Computed values

NbCoCu (No. 74) by PBEsol → unit-cell volume (Z = 4) 152.9 Å³, volume per atom 12.74 Å³
YTaON2 (P-1) by r²SCAN → volume of the unit cell (40 atoms) 492.4 Å³
TaNb2Mo5C8 (Pm) by r²SCAN → volume of the unit cell 172.6 Å³, number of atoms in the cell 16
GaAl3Ge2SbAs3 (No. 160) by r²SCAN → cell volume V (hexagonal axes, 30 atoms) 726.3 Å³
Cd2SnS2Te (No. 44) by PET-OMat-S (machine-learned potential) → cell volume (Z = 2) 297.7 Å³
CrSi (No. 194) by SevenNet-0 (machine-learned potential) → unit cell volume 70.36 Å³, number of formula units Z 2
half-Heusler YbPdBi by PBE → unit cell volume (12 atoms) 307.5 Å³
Hf4CAs4 (No. 139) by PET-OMat-S (machine-learned potential) → cell volume V (Z = 2) 465.9 Å³
Sc3WRu4 (R-3m) by r²SCAN → unit cell volume (hexagonal axes, 24 atoms) 380.4 Å³
NaH (Fm-3m) by PBEsol → conventional cell volume 109.1 Å³, number of atoms in the cell 8
Li2Pb2Se3 (C2/m) by LDA → unit-cell volume (14 atoms) 327.4 Å³, volume per atom 23.39 Å³
Ba2Mn3CoAs4 (P42/nnm) by r²SCAN → cell volume (Z = 2) 455.0 Å³
HfZrTi2O8 (No. 89) by MACE-MPA-0 (machine-learned potential) → volume of the unit cell 129.1 Å³, number of atoms in the cell 12, volume per atom 10.76 Å³
Pt2SeS (No. 123) by LAK → volume of the unit cell 71.21 Å³, number of formula units Z 1
CuTe (No. 164) by r2SCAN+rVV10 → unit cell volume (Z = 2) 93.84 Å³
NbZrVS6 (No. 156) by rev-vdW-DF2 → conventional cell volume (Z = 1) 174.7 Å³, volume per atom 19.41 Å³